First-principles data

Crystal, Symmetry, Theory, Result
Ca2Pt2Ge, "Fdd2, no. 43", PBEsol, unit-cell volume (40 atoms) 837.9 Å³
AgAuBi2, "Immm, no. 71", PBE, unit-cell volume 212.6 Å³; number of formula units Z 2; volume per atom 26.58 Å³